Simulation summary

We ran HSE06 hybrid DFT on the calcium lanthanum tin nitride Ca2LaSnN (P4/mmm, No. 123) and found that its net moment is 0.00 μB/formula unit.
When MnS (I4/mmm) is calculated with r2SCAN meta-GGA, the net moment is 0.00 μB/formula unit.
When the nickel cobalt aluminum selenide Ni2CoAlSe4 (P1, No. 1) is calculated with r2SCAN meta-GGA, the net moment is 0.00 μB/formula unit.
We ran PBE+D3(BJ) on FeTaP2Cl2 (P-6m2) (remark: another spin order may be lower) and found that its net moment is 0.55 μB/formula unit.